Calculated properties

MgSiN2 (space group R3m) by GGA-PBEsol -> volume of the conventional unit cell (hexagonal axes, 12 atoms) 130.1 Å³
In-Pb compound InPb3 (space group Fm-3m, No. 225) by GGA-PBEsol -> unit-cell volume (Z = 4) 464.4 Å³